Formula & Symmetry & Functional & Result \\
\hline
monoclinic Zn$_3$Cd$_2$HgS$_6$ & #6 & Stillinger-Weber (force field) & unit cell volume 266.5 Å³; number of formula units Z 1 \\
pyrite-type RuS$_2$ & #205 & DFT (PBEsol) & unit cell volume 173.8 Å³; number of atoms in the cell 12 \\